First-principles data

- RbO3 (P21): DFT-HSE06 (remark: doubtful: it relaxed to a cell whose proportions differ from the given one's by over 8%) cell volume V 144.4 Å³, number of formula units Z 2
- TiAlO3 (Pnma): SevenNet-0 (machine-learned potential) cell volume V (20 atoms) 185.0 Å³, volume per atom 9.248 Å³
- kesterite Cu2ZnGeTe4: r2SCAN+rVV10 cell volume V 428.8 Å³, number of formula units Z 2
- Ta5Fe (P4/mmm): DFT (LDA) cell volume V 96.19 Å³, number of formula units Z 1
- GaSiO3 (I41/a): r2SCAN+rVV10 cell volume V (160 atoms) 2416 Å³
- CaSrTi2O6 (Pmm2): PET-OMat-S (machine-learned potential) cell volume V 123.3 Å³, number of formula units Z 1
- CsTbW2O8 (C2/c): DFT-r2SCAN cell volume V (Z = 4) 661.4 Å³
- CuPtAl12 (R-3): EAM (force field) cell volume V (hexagonal axes, Z = 3) 666.7 Å³
- TmNi3Al4O12 (Im-3): PBE+U cell volume V 367.2 Å³, number of atoms in the cell 40
- epsilon-InSe (P-6m2): r2SCAN+D4 cell volume V 238.6 Å³, number of formula units Z 4
- CuGe4P3 (R3m): DFT-PBE cell volume V (hexagonal axes) 502.1 Å³, number of formula units Z 3
- Ge-I: r2SCAN+D3(BJ) cell volume V (8 atoms) 181.1 Å³
- Y7Te8I5 (Cm): r2SCAN+D4 cell volume V 1521 Å³, number of formula units Z 2
- MgFeO3 (R-3): DFT-PBE cell volume V (hexagonal axes, 30 atoms) 292.0 Å³, volume per atom 9.732 Å³
- corundum-type In2S3: DFT-HSE06 cell volume V (hexagonal axes, 30 atoms) 663.3 Å³
- CuTeCl (Pm): r2SCAN+rVV10 cell volume V 145.8 Å³, number of atoms in the cell 6
- Nb2W2MoS10 (Cm): r2SCAN+D3(BJ) cell volume V (30 atoms) 550.4 Å³
- TiIrO3 (R3c): PET-OMat-S (machine-learned potential) cell volume V (hexagonal axes, Z = 6) 329.4 Å³
- AgAlS2 (P3m1): AM05 cell volume V 71.69 Å³, number of formula units Z 1, volume per atom 17.92 Å³
- Hf3TiO8 (I-42m): DFT-r2SCAN cell volume V (24 atoms) 261.4 Å³, volume per atom 10.89 Å³
- CoRhNiAg (Cmm2): DFT-PBEsol cell volume V (Z = 2) 105.1 Å³
- Cs2FBr (R-3m): SG4 cell volume V (hexagonal axes) 432.5 Å³, number of atoms in the cell 12
- HfTiAg4Al2 (P-6m2): DFT-r2SCAN cell volume V 141.8 Å³, number of formula units Z 1
- Al4W5 (I4/mmm): DFT-PBEsol cell volume V (18 atoms) 276.8 Å³